Pb2CdO2I2 (C2/m); r²SCAN+rVV10; CB effective mass mn* within the layers 0.37 mₑ; electron density-of-states effective mass 1.0 mₑ; effective DOS Nc (T = 300 K) 2.6e+19 cm^-3; E_CB2 − E_CB1 0.52 eV; hole eff. mass 1.3 mₑ; effective mass of holes within the layers 1.2 mₑ
NaScGe2Cl8 (P-1); r²SCAN+rVV10; CB effective mass mn* within the layers 2.0 mₑ; electron density-of-states effective mass 2.9 mₑ; effective DOS Nc (T = 300 K) 1.3e+20 cm^-3; E_CB2 − E_CB1 0.12 eV; hole eff. mass 1.5 mₑ; effective mass of holes within the layers 2.0 mₑ
Sb3O2F5 (P2/c); r²SCAN+rVV10; CB effective mass mn* within the layers 1.9 mₑ; electron density-of-states effective mass 1.9 mₑ; effective DOS Nc (T = 300 K) 6.7e+19 cm^-3; E_CB2 − E_CB1 0.32 eV; hole eff. mass 11 mₑ; effective mass of holes within the layers 15 mₑ
BiIBr4 (C2/c); r²SCAN+rVV10; CB effective mass mn* within the layers 0.95 mₑ; electron density-of-states effective mass 3.0 mₑ; effective DOS Nc (T = 300 K) 1.3e+20 cm^-3; E_CB2 − E_CB1 0.00 eV; hole eff. mass 1.7 mₑ; effective mass of holes within the layers 2.2 mₑ
PbV2O6 (C2/m); r²SCAN+rVV10; CB effective mass mn* within the layers 6.7 mₑ; electron density-of-states effective mass 15 mₑ; effective DOS Nc (T = 300 K) 1.5e+21 cm^-3; E_CB2 − E_CB1 0.00 eV; hole eff. mass 4.3 mₑ; effective mass of holes within the layers 3.9 mₑ
Bi3AsS3 (P2_1/m); r²SCAN+rVV10; CB effective mass mn* within the layers 0.13 mₑ; electron density-of-states effective mass 0.27 mₑ; effective DOS Nc (T = 300 K) 3.5e+18 cm^-3; E_CB2 − E_CB1 0.21 eV; hole eff. mass 0.17 mₑ; effective mass of holes within the layers 0.12 mₑ
C24H20N2O10Pb2 (P-1); r²SCAN+rVV10; CB effective mass mn* within the layers 2.1 mₑ; electron density-of-states effective mass 2.1 mₑ; effective DOS Nc (T = 300 K) 7.9e+19 cm^-3; E_CB2 − E_CB1 0.10 eV; hole eff. mass 11 mₑ; effective mass of holes within the layers 8.9 mₑ
InCl2F (Immm); r²SCAN+rVV10; CB effective mass mn* within the layers 0.40 mₑ; electron density-of-states effective mass 0.44 mₑ; effective DOS Nc (T = 300 K) 7.2e+18 cm^-3; E_CB2 − E_CB1 3.95 eV; hole eff. mass 3.4 mₑ; effective mass of holes within the layers 6.2 mₑ